Computed values

## Ru (P6_3/mmc)
DFT (r2SCAN) results
constant-volume heat capacity (Cv, 50 K): 5.0 J/(mol K)
constant-volume heat capacity (Cv, 100 K): 15.2 J/(mol K)
constant-volume heat capacity (Cv, 200 K): 21.8 J/(mol K)
constant-volume heat capacity (Cv, 298 K): 23.5 J/(mol K)
constant-volume heat capacity (Cv, 600 K): 24.6 J/(mol K)
constant-volume heat capacity (Cv, 1000 K): 24.8 J/(mol K)
experiment: Ru (hcp, P63/mmc): heat capacity 23.3 J/(mol K) (293 K)

## palladium phosphide PdP3 (Im-3)
DFT (r2SCAN) results
constant-volume heat capacity (Cv, 50 K): 12.8 J/(mol K)
constant-volume heat capacity (Cv, 100 K): 40.4 J/(mol K)
constant-volume heat capacity (Cv, 200 K): 73.6 J/(mol K)
constant-volume heat capacity (Cv, 298 K): 86.0 J/(mol K)
constant-volume heat capacity (Cv, 600 K): 96.0 J/(mol K)
constant-volume heat capacity (Cv, 1000 K): 98.4 J/(mol K)

## double perovskite Cs2LiLuCl6
r2SCAN+rVV10 results
constant-volume heat capacity (Cv, 50 K): 108 J/(mol K)
constant-volume heat capacity (Cv, 100 K): 181 J/(mol K)
constant-volume heat capacity (Cv, 200 K): 227 J/(mol K)
constant-volume heat capacity (Cv, 298 K): 239 J/(mol K)
constant-volume heat capacity (Cv, 600 K): 247 J/(mol K)
constant-volume heat capacity (Cv, 1000 K): 248 J/(mol K)

## hexagonal CsCdBr3
r2SCAN+rVV10 results
constant-volume heat capacity (Cv, 50 K): 79.0 J/(mol K)
constant-volume heat capacity (Cv, 100 K): 108.0 J/(mol K)
constant-volume heat capacity (Cv, 200 K): 120.0 J/(mol K)
constant-volume heat capacity (Cv, 298 K): 122.5 J/(mol K)
constant-volume heat capacity (Cv, 600 K): 124.0 J/(mol K)
constant-volume heat capacity (Cv, 1000 K): 124.5 J/(mol K)

## MoO2Cl2·H2O (Pmn2_1)
r2SCAN+rVV10 results
constant-volume heat capacity (Cv, 50 K): 36.8 J/(mol K)
constant-volume heat capacity (Cv, 100 K): 75.2 J/(mol K)
constant-volume heat capacity (Cv, 200 K): 120.8 J/(mol K)
constant-volume heat capacity (Cv, 298 K): 141.6 J/(mol K)
constant-volume heat capacity (Cv, 600 K): 166.4 J/(mol K)
constant-volume heat capacity (Cv, 1000 K): 177.6 J/(mol K)

## TlCrMo2O8 (Pnma)
r2SCAN+U results
constant-volume heat capacity (Cv, 50 K): 59 J/(mol K)
constant-volume heat capacity (Cv, 100 K): 116 J/(mol K)
constant-volume heat capacity (Cv, 200 K): 187 J/(mol K)
constant-volume heat capacity (Cv, 298 K): 224 J/(mol K)
constant-volume heat capacity (Cv, 600 K): 272 J/(mol K)
constant-volume heat capacity (Cv, 1000 K): 288 J/(mol K)

## SrLaMgTaO6 (Pc)
DFT (r2SCAN) results
constant-volume heat capacity (Cv, 50 K): 36 J/(mol K)
constant-volume heat capacity (Cv, 100 K): 89 J/(mol K)
constant-volume heat capacity (Cv, 200 K): 162 J/(mol K)
constant-volume heat capacity (Cv, 298 K): 198 J/(mol K)
constant-volume heat capacity (Cv, 600 K): 234 J/(mol K)
constant-volume heat capacity (Cv, 1000 K): 243 J/(mol K)

## YGa2 (P6/mmm)
DFT (r2SCAN) results
constant-volume heat capacity (Cv, 50 K): 27.0 J/(mol K)
constant-volume heat capacity (Cv, 100 K): 51.6 J/(mol K)
constant-volume heat capacity (Cv, 200 K): 67.2 J/(mol K)
constant-volume heat capacity (Cv, 298 K): 71.1 J/(mol K)
constant-volume heat capacity (Cv, 600 K): 73.8 J/(mol K)
constant-volume heat capacity (Cv, 1000 K): 74.4 J/(mol K)